Computed values

- Nb4Mn4Ni4Zn3Ga (P-43m, no. 215): r²SCAN Poisson's ratio (Hill) 0.334, vL (polycrystal) 5.900 km s⁻¹, transverse acoustic velocity vT in polycrystalline form 2.945 km s⁻¹, Debye temperature from elastic wave velocities 417.9 K